Calculated properties

| crystal | space group | functional | result |
|---|---|---|---|
| ordered W0.5Mo0.5O2 | P-6m2 | vdW-DF-C09 | volume of the unit cell 67.72 Å³; number of atoms in the cell 6 |
| As1 Li3 O4 | I-42m | optB86b-vdW | volume of the unit cell (16 atoms) 169.5 Å³ |
| Hg2 Te3 Zn1 | I-4m2 | PET-OMAD-S (machine-learned potential) | volume of the unit cell (Z = 2) 387.5 Å³ |
| Y2Si | R-3m | r²SCAN | volume of the unit cell (hexagonal axes, 9 atoms) 271.7 Å³ |
| K2BaNi2TeO9 | P63/mmc | r²SCAN+U | volume of the unit cell 426.3 Å³; number of atoms in the cell 30 |
| cubic BAs | F-43m | GFN1-xTB (tight binding) | volume of the unit cell (8 atoms) 104.5 Å³; volume per atom 13.06 Å³ |
| Mo6 Ta2 Zr1 | P-31m | MS1 | volume of the unit cell 148.6 Å³; number of formula units Z 1 |
| Co3Pt | Pmm2 | r²SCAN | volume of the unit cell 48.32 Å³; number of atoms in the cell 4 |
| Ag3 Bi2 In2 | C2/m | PET-OMat-S (machine-learned potential) | volume of the unit cell (Z = 2) 347.3 Å³ |
| B1 Ga1 P1 Sb1 | P3m1 | DFT-LDA | volume of the unit cell (Z = 1) 74.32 Å³; volume per atom 18.58 Å³ |
| Hf1 Nb1 O6 Pb2 | P4/mmm | MACE-MPA-0 (machine-learned potential) | volume of the unit cell (10 atoms) 141.4 Å³; volume per atom 14.14 Å³ |
| Ga2 Ni2 O5 | P63/mmc | PBE+U | volume of the unit cell 200.0 Å³; number of atoms in the cell 18 |
| Lu5ScAl2N | I4mm | HSE | volume of the unit cell (Z = 2) 399.8 Å³ |
| Cu3 O4 Zn1 | P-43m | MS-B86bl | volume of the unit cell (Z = 1) 93.60 Å³; volume per atom 11.70 Å³ |
| Co2 Fe4 Ti7 | C2/m | GGA-PBEsol | volume of the unit cell (Z = 2) 340.3 Å³; volume per atom 13.09 Å³ |
| H1 Ta2 | C2/m | optB88-vdW | volume of the unit cell (Z = 2) 77.06 Å³ |
| As1 Ca1 La1 S1 | R3m | r²SCAN | volume of the unit cell (hexagonal axes, Z = 3) 323.0 Å³ |
| ordered Ba0.5Ca1.5SnBi | Fmmm | r²SCAN | volume of the unit cell (32 atoms) 1017 Å³ |
| S1 Si1 Y2 | R-3m | r²SCAN+SOC | volume of the unit cell (hexagonal axes) 281.0 Å³; number of atoms in the cell 12 |
| α-SnSe | Pnma | DFT-LDA | volume of the unit cell 205.2 Å³; number of formula units Z 4 |
| C1 Mo1 Si1 Zr1 | R3m | GGA-PBEsol | volume of the unit cell (hexagonal axes) 170.4 Å³; number of formula units Z 3 |
| BaSrTi2O6 | Fm-3m | r²SCAN | volume of the unit cell 495.8 Å³; number of atoms in the cell 40 |
| Al1 Ca1 O6 Sr1 Ta1 | F-43m | r²SCAN | volume of the unit cell (40 atoms) 461.6 Å³; volume per atom 11.54 Å³ |
| ordered AlP0.25As0.5Sb0.25 | I-4 | GFN1-xTB (tight binding) | volume of the unit cell (16 atoms) 357.3 Å³ |
| Ge1 Sn1 Zr1 | Cmcm | r²SCAN | volume of the unit cell (Z = 52) 3387 Å³ |
| WOCl2 | C2/m | r²SCAN+U+rVV10 | volume of the unit cell 317.3 Å³; number of formula units Z 4; volume per atom 19.83 Å³ |
| L10 NiPt | P4/mmm | r²SCAN | volume of the unit cell (Z = 1) 26.24 Å³ |
| half-Heusler LiAlSi | - | r²SCAN | volume of the unit cell 206.9 Å³; number of formula units Z 4; volume per atom 17.24 Å³ |
| Y5Si2Se2 | Cmce | r²SCAN | volume of the unit cell 845.3 Å³; number of formula units Z 4 |
| Mg1 Pb3 Se3 Te1 | R3m | r²SCAN | volume of the unit cell (hexagonal axes, 24 atoms) 771.9 Å³ |
| B1 Co1 V1 | Pnma | GGA-PBEsol | volume of the unit cell (Z = 4) 110.6 Å³ |
| Al15 As4 Fe1 Sb12 | R3m | r²SCAN+rVV10 | volume of the unit cell (hexagonal axes) 2624 Å³; number of formula units Z 3 |